According to r²SCAN, monoclinic Ag2 F8 Sn1 Sr1 (P2/m) has a V_zz at the Sn nucleus of 11.9 ×10²¹ V/m² and a η of the EFG at Sn of 0.17. At the r²SCAN level, orthorhombic Al1 La1 Si1 Y1 (Amm2) shows a reflection dip wavelength λ_dip of 550 nm and a reflectance at the dip of 44 %. At the HSE06+D3(BJ) level, orthorhombic Nb1 S1 Se3 W1 (Pmn21) shows a calculated band gap of 0.00 eV. According to r²SCAN, chalcopyrite silver aluminum selenide (I-42d) has a highest longitudinal piezoelectric constant e of 0.24 C/m2, a maximum d_33 over all directions of 5.6 pC/N, a largest shear component of the piezoelectric strain tensor of 13.1 pC/N, an abs(d_h) of 0.0 pC/N, a largest longitudinal open-circuit electric field per unit uniaxial stress of 72.0 mV m/N and a maximum k_t² of 0.9 %. At the r2SCAN+rVV10 level, cubic Br3 Ca1 Fr1 (Pm-3m) shows an E above hull of 0.0 meV/atom, a crystal density of 4.57 g/cm³ and an energy of formation including the spin-orbit interaction of -2.236 eV per atom. According to r²SCAN, tetragonal Co5 Sb5 Ta4 (I-4) has a V_zz at the Ta nucleus of -2.67 ×10²¹ V/m², a η of the EFG at Ta of 0.55, a Ta quadrupolar coupling constant C_Q (absolute value) of 205 MHz and a highest ν_NQR(Ta) of 42.5 MHz. According to r²SCAN, trigonal Hf1 Pd1 Pt1 (P-3m1) has a PDOS(E_F) of hafnium 5d orbitals per eV per atom of Hf of 0.73, a PDOS(E_F) of palladium 4d orbitals per eV per atom of Pd of 0.28 and a PDOS(E_F) of platinum 5d orbitals per eV per atom of Pt of 0.14. At the optB88-vdW level, Al3Tl2P3S3 (Pm) shows a hole conductivity effective mass (directional harmonic mean) of 1.186 m_0. At the r²SCAN level, L12 La3In shows a 450 nm reflectance of 63 %, a 550 nm reflectance of 66 %, a 633 nm reflectance of 68 % and a 650 nm reflectance of 67 %. At the r2SCAN+rVV10 level, rhombohedral As2 Rb1 Sn2 (R-3m) shows a magnetization M of 0.00 Bohr magnetons per atom. At the r²SCAN level, monoclinic Fr1 K1 O3 Sn1 (C2/c) shows a nearest-neighbour bond length d(Sn–O) of 1.94 Å, a nearest-neighbour bond length d(K–O) of 2.65 Å and a nearest-neighbour bond length d(Fr–O) of 3.04 Å. At the r²SCAN level, orthorhombic Ge1 Ni1 S1 (Pca21) shows a B_0 of 125 GPa.